With HSE06+SOC, we obtain for Y3InC (Pm-3m) a thermoelectric power of the undoped crystal at 300 K of -37 μV K⁻¹, a thermoelectric power of the undoped crystal at 600 K of -32 μV K⁻¹ and a thermoelectric power of the undoped crystal at 900 K of -21 μV K⁻¹.